First-principles data

1. Rb2Ce2Fe4O9 in Cmmm: HSE06 calculated band gap 1.3 eV
2. Bi4SSeTe4 in R3m, -1% axial strain in the [11-20] direction: rev-vdW-DF2 calculated band gap 0.2 eV
3. Tl5SbSe4 in C2/m: HSE06 calculated band gap 0.5 eV
4. Sr3Pt2O6 in C2/c: HSE06 calculated band gap 3.6 eV
5. Pb(SeH)Br in C2/m: r2SCAN+rVV10 calculated band gap 2.0 eV
6. BeTe in R3m: r2SCAN calculated band gap 2.6 eV [measured: BeTe (F-43m): band gap 2.8 eV (indirect)]
7. C2H9B3Cl2N4 in P-1: HSE06 calculated band gap 5.4 eV
8. Ba2Ir in P63mc: HSE06 calculated band gap 0.0 eV
9. Cs3Ge2Br4Cl3 in Imm2: HSE06 calculated band gap 1.8 eV
10. Rb3LaSc2Se6 in C2/m: HSE06 calculated band gap 2.5 eV
11. CdTiTeO6 in P312, (11-20)-oriented surface, 10.3 Å thick layer: HSEsol calculated band gap 3.6 eV
12. Ce2AmN3 in Immm: HSE06 calculated band gap 0.0 eV
13. orthorhombic tridymite (SiO2) in C2221: PBEsol calculated band gap 5.6 eV [measured: SiO2 (phase not stated): band gap 9.0 eV (indirect)]
14. MgCN2 in P63/mmc, (11-20)-oriented surface, 6.5 Å thick layer: HSE06 calculated band gap 4.6 eV
15. SbNO in I212121, -4.5% uniaxial strain along [001], other dimensions held: AM05 calculated band gap 1.3 eV
16. KCr3S5 in C2/m: r2SCAN+rVV10 calculated band gap 1.1 eV
17. Zr3InN in R-3c: r2SCAN calculated band gap 0.0 eV
18. Cs3AcF7 in Cm: HSE06 calculated band gap 1.7 eV
19. Al2(CN2)3 in R-3c: HSE06 calculated band gap 4.2 eV
20. In2Al5Sb4As3 in R3m, P = 2 GPa: HSE06 calculated band gap 1.2 eV
21. Cd2ZnC10N4O8H14Cl4 in P-1: HSE06 calculated band gap 4.1 eV
22. Ag2IrCl6 in R-3: optB86b-vdW calculated band gap 0.0 eV
23. CaC2 in I4/mmm: an optimally tuned hybrid calculated band gap 3.8 eV
24. Ni4LiSb in C2/m: SOGGA11 calculated band gap 0.0 eV